| Compound | Space group | Functional | Result |
|---|---|---|---|
| SnSc4Te7 | P-3m1 | rVV10 | unit cell volume (Z = 1) 374.7 Å³; volume per atom 31.23 Å³ |
| Cs2PbCl2F4 | I4/mmm | r²SCAN+rVV10 | unit cell volume (Z = 2) 419.8 Å³ |